When monoclinic copper(II) fluoride is calculated with BLYP, the unit-cell volume (Z = 2) is 77.52 Å³.

When rhombohedral Ba2Pt2Al (R-3m) is calculated with r2SCAN+rVV10, the unit cell volume (hexagonal axes, Z = 3) is 475.5 Å³ and the volume per atom is 31.70 Å³.

We ran DFT (r2SCAN) on monoclinic Mg3SnSSe3 (Cm) and found that its unit cell volume is 345.4 Å³ and its number of formula units Z is 2.

When orthorhombic ordered Cd0.75Mg0.25S (Cmmm) is calculated with DFT-PBEsol, the conventional cell volume (16 atoms) is 307.9 Å³ and the volume per atom is 19.25 Å³.

We ran SCAN on monoclinic yttrium niobate (P2/c) and found that its unit cell volume (Z = 2) is 145.9 Å³.

When monoclinic ZrSn2S4Se2 (Cm) is calculated with rVV10, the unit cell volume is 448.7 Å³ and the number of formula units Z is 2.

We ran DFT-PBEsol on tetragonal Ni3Fe (P4/mmm) and found that its cell volume V (4 atoms) is 42.35 Å³.

When tetragonal CoNi2P (P4_2/n) is calculated with r2SCAN+rVV10, the unit cell volume (32 atoms) is 341.4 Å³.

We ran DFT-PBEsol on monoclinic TiPtNi2Si4 (Pm) and found that its unit-cell volume (8 atoms) is 108.6 Å³ and its volume per atom is 13.58 Å³.

We ran DFT (r2SCAN) on Li2NiAl (F-43m) and found that its cell volume V is 203.4 Å³ and its number of formula units Z is 4.

We ran r2SCAN+rVV10 on rhombohedral Tl4Ce3PuSe8 (R-3m) and found that its unit cell volume (hexagonal axes) is 1474 Å³ and its number of atoms in the cell is 48.

We ran optB88-vdW on monoclinic Zr2GaC (C2/m) and found that its unit cell volume (8 atoms) is 136.1 Å³ and its volume per atom is 17.02 Å³.

We ran DFT (r2SCAN) on monoclinic VMoO5F (Pc) and found that its cell volume V is 409.3 Å³, its number of formula units Z is 4 and its volume per atom is 12.79 Å³.

We ran DFT-PBEsol on tetragonal B2CTe (I-42d) and found that its cell volume is 180.8 Å³, its number of atoms in the cell is 16 and its volume per atom is 11.30 Å³.

When trigonal Ca3NbFe2S9 (P-3m1) is calculated with DFT (r2SCAN), the unit cell volume is 314.3 Å³ and the number of formula units Z is 1.

We ran DFT (r2SCAN) on SrPbLu2O6 (P21) and found that its cell volume (Z = 2) is 276.2 Å³.

We ran DFT-PBEsol on L12 lanthanum tristannide (Pm-3m) and found that its unit cell volume is 106.0 Å³ and its number of formula units Z is 1.

We ran PET-OMat-S (machine-learned potential) on Ag2In2S3Te (C2) and found that its unit-cell volume is 438.5 Å³ and its number of formula units Z is 2.

We ran r2SCAN+rVV10 on orthorhombic RbBiO2 (Pbcm) and found that its unit cell volume (Z = 4) is 349.1 Å³ and its volume per atom is 21.82 Å³.

When cubic NaLaHfTiO6 (F-43m) is calculated with DFT-PBEsol, the unit cell volume (Z = 4) is 497.5 Å³.

When GeTeSe (P-3m1) is calculated with rev-vdW-DF2, the unit cell volume is 298.3 Å³, the number of formula units Z is 4 and the volume per atom is 24.86 Å³.

When orthorhombic PtLiGe2 (Pnnm) is calculated with DFT-PBEsol, the conventional cell volume (Z = 2) is 125.8 Å³.

We ran DFT (LDA) on rhombohedral indium(III) sulfide (R-3m) and found that its unit cell volume (hexagonal axes) is 318.6 Å³ and its number of atoms in the cell is 15.

When monoclinic SrCa5Te6 (C2/m) is calculated with PET-MAD-S 1.6 (machine-learned potential), the unit cell volume is 800.3 Å³ and the number of atoms in the cell is 24.

When Cu6Te3S (P222) is calculated with r2SCAN+rVV10, the volume of the unit cell is 368.4 Å³, the number of formula units Z is 2 and the volume per atom is 18.42 Å³.

We ran N12 on ZrTiSn2Se2 (P4mm) and found that its volume of the unit cell is 122.3 Å³, its number of formula units Z is 1 and its volume per atom is 20.38 Å³.

We ran DFT (LDA) on rhombohedral TaCrC2 (R-3m) and found that its unit cell volume (hexagonal axes) is 113.2 Å³, its number of atoms in the cell is 12 and its volume per atom is 9.434 Å³.

We ran r2SCAN+rVV10 on CsNb6I11 (P6322) and found that its conventional cell volume (Z = 2) is 1264 Å³.

When tetragonal GeSeS (I-42d) is calculated with DFT-PBEsol, the volume of the conventional unit cell is 2409 Å³ and the number of atoms in the cell is 48.

We ran DFT (r2SCAN) on trigonal Ga5In3N8 (P3m1) and found that its volume of the conventional unit cell is 206.6 Å³ and its number of formula units Z is 1.

We ran DFT (r2SCAN) on orthorhombic TaReFe2B2 (Pmn2_1) and found that its unit cell volume (Z = 2) is 127.3 Å³.

When CaSiN2 (I-42d) is calculated with DFT (r2SCAN), the conventional cell volume is 191.5 Å³ and the number of atoms in the cell is 16.